Calculated properties

## Cr3Si-type PtTa3
r2SCAN-L results
volume of the unit cell (8 atoms): 139.4 Å³